{"compound": "LaFAt2", "space_group": "R3m", "method": "HSE06+D3(BJ)", "unit-cell volume (hexagonal axes) [Å³]": 372.8, "number of atoms in the cell": 12}
{"compound": "ScAg5", "space_group": "F-43m", "method": "HSE06 hybrid DFT", "unit-cell volume (24 atoms) [Å³]": 457.3}